DFT results

C11H8BrN3O (No. 2) | r2SCAN+rVV10 | distance between the nearest hydrogen and nitrogen atoms: 1.02 angstrom | distance between the nearest carbon and hydrogen atoms: 1.08 angstrom | distance between the nearest carbon and oxygen atoms: 1.23 angstrom | distance between the nearest carbon and nitrogen atoms: 1.33 angstrom | C–C nearest-neighbor distance: 1.38 angstrom | distance between the nearest carbon and bromine atoms: 1.90 angstrom
TiRhAs (110) (No. 216), film thickness 8.2 Å | hybrid DFT (HSE06) | surface electron affinity χ: 3.75 eV